Simulation summary

| formula | symmetry | system | method | calculated band gap [eV] | observed |
|---|---|---|---|---|---|
| orthorhombic Nb14Ba4O23 | Cmmm | - | HSE | 0.00 | - |
| chalcopyrite GaCuS2 | - | uniaxial [110] strain of -3% | PBEsol+D3 | 0.80 | unstrained GaCuS2 (chalcopyrite, I-42d): band gap 2.38 eV (298 K) |
| orthorhombic Pt5Mg3 | Pbam | - | r²SCAN | 0.00 | - |
| trigonal Pt3HfS8 | P-3m1 | keeping the TiPt3S8 lattice | HSE06+D3(BJ) | 0.34 | - |
| rhombohedral Ca2PI | R-3m | - | GLLB-SC | 3.18 | - |
| Sc4TiZn5 | P4/mmm | - | r²SCAN | 0.00 | - |
| monoclinic NiRhHg3Mg | C2/m | 8 GPa | HSE | 0.00 | - |
| monoclinic SnCs5P3 | P21/c | - | HSE | 1.55 | - |